Calculated properties

| Compound | Symmetry | Theory | Energy above the ground-state hull [meV/atom] | Cohesive energy [eV per atom] | Density [g/cc] | Formation energy with SOC [eV per atom] |
|---|---|---|---|---|---|---|
| Li4CrPo3O12 | P2 | r²SCAN | 152 | 3.94 | 6.31 | -1.317 |